Simulation summary

With r2SCAN, we obtain for KBC (P6̄m2, No. 187) a volume of the unit cell of 34.70 Å³ and a number of formula units Z of 1.

With HSE06, we obtain for cubic NiRh₂O₄ a volume of the unit cell of 610.4 Å³ and a number of formula units Z of 8.

With BEEF-vdW, we obtain for ZrTi₂ZnIn₂ (I4/mmm, No. 139) a volume of the unit cell of 461.1 Å³ and a number of formula units Z of 4.

Calculations on enargite-type Cu₃PSe₄ with r2SCAN yield a volume of the unit cell of 325.8 Å³ and a number of atoms in the cell of 16.

Calculations on LaBC2N2 (R-3m) with r2SCAN yield a volume of the unit cell (hexagonal axes) of 317.3 Å³, a number of atoms in the cell of 18 and a volume per atom of 17.63 Å³.

With r2SCAN+D3(BJ)-ATM, we obtain for Zr4TiZn5 (P4/mmm) a volume of the unit cell of 175.1 Å³ and a number of formula units Z of 1.

With LDA, we obtain for MgPtTe (F4̄3m, No. 216) a volume of the unit cell (Z = 4) of 246.3 Å³ and a volume per atom of 20.53 Å³.

With r2SCAN, we obtain for alpha-BaSn(PO₄)₂ a volume of the unit cell of 341.0 Å³ and a number of formula units Z of 2.

With r2SCAN, we obtain for InAu₃Sn (Pmmn, No. 59) a volume of the unit cell of 213.6 Å³ and a number of formula units Z of 2.

With PBEsol, we obtain for PbGe₂Te₃ (Cm, No. 8) a volume of the unit cell of 345.2 Å³ and a number of atoms in the cell of 12.

With r2SCAN, we obtain for eta-Ti₃N₂ a volume of the unit cell (hexagonal axes) of 167.2 Å³, a number of formula units Z of 3 and a volume per atom of 11.15 Å³.

With HISS, we obtain for CoIrNi₄Cu₂ (I4/mmm, No. 139) (remark: doubtful: it relaxed to a cell whose proportions differ from the given one's by over 8%) a volume of the unit cell (16 atoms) of 199.6 Å³ and a volume per atom of 12.47 Å³.